Simulation summary

| crystal | space group | method | bulk modulus [GPa] |
|---|---|---|---|
| ZrRe₄Si₂ | Cmmm, orthorhombic | r2SCAN | 242 |